germanium triphosphide (Pmm2) by r2SCAN meta-GGA → ε2^inter(3 eV) 23, ε2^inter(5 eV) 13
Ag7Al3 (Pmm2) by r2SCAN meta-GGA → ε2^inter(0.5 eV) 156, ε2^inter(0.75 eV) 105, ε2^inter(1 eV) 56, ε2^inter(1.25 eV) 30, ε2^inter(1.5 eV) 24, ε2^inter(2 eV) 18
YPd4As2 (Cmmm) by r2SCAN meta-GGA → ε2^inter(0.5 eV) 56, ε2^inter(0.75 eV) 37, ε2^inter(1 eV) 29, ε2^inter(1.25 eV) 22, ε2^inter(1.5 eV) 17, ε2^inter(2 eV) 17
Sc6IrPd5 (Cmmm) by r2SCAN meta-GGA → ε2^inter(3 eV) 4.9, ε2^inter(5 eV) 14
ScAgIn (P-62m) by r2SCAN meta-GGA → ε2^inter(0.5 eV) 16, ε2^inter(0.75 eV) 42, ε2^inter(1 eV) 55, ε2^inter(1.25 eV) 33, ε2^inter(1.5 eV) 26, ε2^inter(2 eV) 18
Sc6P5Se (C2/m) by r2SCAN meta-GGA → ε2^inter(3 eV) 11, ε2^inter(5 eV) 9.7
ordered Ta0.5Nb0.5Ga (Pmc2_1) by r2SCAN meta-GGA → ε2^inter(0.5 eV) 62, ε2^inter(0.75 eV) 45, ε2^inter(1 eV) 33, ε2^inter(1.25 eV) 28, ε2^inter(1.5 eV) 25, ε2^inter(2 eV) 20
Ag4SF3 (P2/c) by r2SCAN meta-GGA → ε2^inter(0.5 eV) 19, ε2^inter(0.75 eV) 10, ε2^inter(1 eV) 5.2, ε2^inter(1.25 eV) 4.3, ε2^inter(1.5 eV) 3.3, ε2^inter(2 eV) 2.9
Y3Mg3RhCuAl (P-6) by r2SCAN meta-GGA → ε2^inter(3 eV) 9.1, ε2^inter(5 eV) 6.7
YZnIn6 (P4/mmm) by r2SCAN meta-GGA → ε2^inter(0.5 eV) 165, ε2^inter(0.75 eV) 87, ε2^inter(1 eV) 68, ε2^inter(1.25 eV) 51, ε2^inter(1.5 eV) 49, ε2^inter(2 eV) 26
Rh4Zn3Si (R-3m) by r2SCAN meta-GGA → ε2^inter(0.5 eV) 29, ε2^inter(0.75 eV) 16, ε2^inter(1 eV) 16, ε2^inter(1.25 eV) 17, ε2^inter(1.5 eV) 17, ε2^inter(2 eV) 16
ZrNbGe (I4/mmm) by r2SCAN meta-GGA → ε2^inter(0.5 eV) 39, ε2^inter(0.75 eV) 36, ε2^inter(1 eV) 35, ε2^inter(1.25 eV) 28, ε2^inter(1.5 eV) 26, ε2^inter(2 eV) 26
CuAu2InTe4 (I-42m) by r2SCAN+rVV10 → ε2^inter(3 eV) 4.9, ε2^inter(5 eV) 9.7
Ru2Rh3Pt4 (C2/m) by r2SCAN meta-GGA → ε2^inter(3 eV) 16, ε2^inter(5 eV) 4.5
CaPd3PtB (P6/mmm) by r2SCAN meta-GGA → ε2^inter(3 eV) 12, ε2^inter(5 eV) 4.2
Ca2AgAu3Ge4 (P-4m2) by r2SCAN meta-GGA → ε2^inter(3 eV) 11, ε2^inter(5 eV) 6.3
TiRh2Al8 (Immm) by r2SCAN meta-GGA → ε2^inter(0.5 eV) 36, ε2^inter(0.75 eV) 36, ε2^inter(1 eV) 23, ε2^inter(1.25 eV) 20, ε2^inter(1.5 eV) 24, ε2^inter(2 eV) 21
TaNb2Al2 (P4/mbm) by r2SCAN meta-GGA → ε2^inter(0.5 eV) 58, ε2^inter(0.75 eV) 35, ε2^inter(1 eV) 28, ε2^inter(1.25 eV) 24, ε2^inter(1.5 eV) 22, ε2^inter(2 eV) 18
Mg2Au2Sn (P4/mbm) by r2SCAN meta-GGA → ε2^inter(3 eV) 7.5, ε2^inter(5 eV) 3.3
La6CSe3S2 (C2/m) by r2SCAN+rVV10 → ε2^inter(3 eV) 2.8, ε2^inter(5 eV) 7.0
BaSrCa2In4 (R-3m) by r2SCAN meta-GGA → ε2^inter(3 eV) 5.8, ε2^inter(5 eV) 4.4
La2RuIr3 (P6_3/mmc) by r2SCAN meta-GGA → ε2^inter(0.5 eV) 34, ε2^inter(0.75 eV) 60, ε2^inter(1 eV) 67, ε2^inter(1.25 eV) 51, ε2^inter(1.5 eV) 40, ε2^inter(2 eV) 31
CaCu2ZnGa (Imm2) by r2SCAN meta-GGA → ε2^inter(3 eV) 5.9, ε2^inter(5 eV) 5.3
MgNbNi2 (P4/mmm) by r2SCAN meta-GGA → ε2^inter(0.5 eV) 62, ε2^inter(0.75 eV) 58, ε2^inter(1 eV) 44, ε2^inter(1.25 eV) 30, ε2^inter(1.5 eV) 26, ε2^inter(2 eV) 16